Simulation summary

## CsBi2BS5 (C2/m, No. 12), no spin
r²SCAN+rVV10 results
density: 5.12 g/cm³
cohesive energy: 3.72 eV/atom

## KNaTiO3 (I4mm, No. 107)
DFT-HSE06 results
theoretical least direct gap: 4.37 eV

## LiTlO2 (I41/amd)
DFT-r2SCAN results
density: 8.46 g/cm³
cohesive energy: 3.57 eV/atom

## sodium manganese dioxide (NaMnO2) (I4_1/amd, No. 141)
DFT-r2SCAN results
largest altermagnetic splitting: 0.23 eV
mean altermagnetic splitting: 0.074 eV
lead of the best altermagnetic order over the best other: 0.1 meV per magnetic atom

## Cs2Tl4SbF9 (Cm, No. 8)
r²SCAN+rVV10 results
density: 6.91 g/cm³
energy above competing phases: 38 meV/atom
cohesive energy: 3.71 eV/atom

## Cr4NbN5 (P-6m2, No. 187), element: Cr
r²SCAN+U+V results
mean U by linear response in r2SCAN: 6.16 eV
mean V to the ligands by linear response in r2SCAN: 0.83 eV

## AuCu3-type MgPd3
AM05 results
remark: doubtful
mean Fermi velocity: 3.548 10⁵ m/s

## HfSiC2 (P3m1, No. 156), +1% uniaxial strain along [1-100]
DFT-PBEsol results
energy relative to the unstrained cell: 0.717 meV/atom
uniaxial stress, positive in tension: 2.016 GPa

## CsCl-type RbI (Pm-3m)
DFT-PBEsol results
mean electron effective mass: 0.27 electron masses
measured: RbI (Fm-3m): electron mass 0.72 m_e (polaron mass, cyclotron resonance)

## CuI, doped with 10^19.25 cm⁻³ Se, grown at 250 °C with anion share 1
VASP (PBEsol with hybrid band edges) results
log10 of the holes per cm³: 19.10
log10 of the compensating charge per cm³: 18.95
supersaturation: 0.173 eV

## TiSnS2Se2 (Pm), sheet, 1 layer
PBE+D3(BJ) results
cleavage energy: 0.37 J/m²

## K2NbO3(OH) (P1)
DFT-r2SCAN results
volume: 13.9 Å³ per atom

## HgTl2 (I4/mmm, No. 139)
DFT-r2SCAN results
net magnetic moment: 0.00 μB per atom

## SnGe2SeTe2 (P3m1, No. 156)
DFT-PBE results
remark: doubtful: it includes the strain energy of another functional's geometry
formation energy: -0.16 eV per atom

## cobalt tetrafluoride (CoF4) (P2_1/c, No. 14)
DFT-HSE06 results
band gap by HSE06: 2.45 eV

## lead metavanadate (PbV2O6) (P-3, No. 147)
G0W0@r²SCAN (with r²SCAN's spin-orbit coupling added) results
theoretical least direct gap by G0W0 with spin-orbit coupling: 3.33 eV
theoretical excess of the least direct gap over the band gap by G0W0 with spin-orbit coupling: 0.47 eV

## AlBN2 (R3m)
DFT (LDA) results
theoretical band gap: 3.05 eV

## tantalum phosphide (TaP) (P-6m2, No. 187)
DFT-PBE results
volume: 15.9 Å³ per atom

## half-Heusler NbFeBi (F-43m, No. 216)
DFT-PBEsol results
mean electron effective mass: 0.33 electron masses

## PbBe(OH)4 (C2, No. 5)
r²SCAN+rVV10 results
density: 5.35 g/cm³
cohesive energy: 4.24 eV/atom

## GaAl2BN4 (I-42m, No. 121), +1.6% biaxial strain in the (100) plane, other dimensions held
DFT (LDA) results
hole mass (harmonic mean over directions): 0.602 m_e

## TaBr2F2 (P2_1/c, No. 14)
r²SCAN+rVV10 results
volume: 22.3 Å³ per atom

## GdYbO2F (P-3m1, No. 164)
DFT-r2SCAN results
largest atomic moment: 6.81 μB
magnetisation: 0.00 T
lead of parallel spins over the best other order: -4 meV per magnetic atom

## TaHfC2 (P4/mmm)
DFT-PBEsol results
resistivity times mean free path, ρλ (mean over directions): 9.770 10⁻¹⁶ Ω m²
resistivity times mean free path, ρλ (in the basal plane): 10.19 10⁻¹⁶ Ω m²
resistivity times mean free path, ρλ (along c): 9.021 10⁻¹⁶ Ω m²
Poisson's ratio (Hill average): 0.208
longitudinal speed of sound in a polycrystal: 6.496 km/s
transverse speed of sound in a polycrystal: 3.945 km/s